monoclinic TiPt (No. 12) by HISS (remark: doubtful: it includes the strain energy of another functional's geometry) => energy relative to the P213 structure -42.07 meV/atom